## amorphous As5Ge30Se65
r2SCAN+rVV10 results
remark: a learned potential made the glass
material density: 4.154 g/cm³
Young modulus: 15.873 GPa
average CN: 2.653
average distance between bonded atoms: 2.386 Å
energy of formation: -0.178 eV per atom

## amorphous La0.57Ta0.37Ba0.06O1.84
r2SCAN+rVV10 results
remark: a learned potential made the glass
material density: 7.04 g/cm³

## Fe2MnV3 [P4/mmm]
r²SCAN results
D_calc: 6.73 g/cm³
formation energy with respect to competing phases: 29 meV per atom
E_coh: 4.55 eV per atom
total DOS at the Fermi energy: 0.46 per eV per atom

## inverse spinel Co2NiO4 [Imma]
r2SCAN+U results
D_calc: 5.91 g/cm³
measured: Co2NiO4 (spinel, Fd-3m): density = 5.99 g/cm³ (powder, theoretical (X-ray) density)